DFT results

With DFT-r2SCAN, we obtain for Sr2YNbO6 (P21/c) a total spin moment per formula unit of 0.00 μB.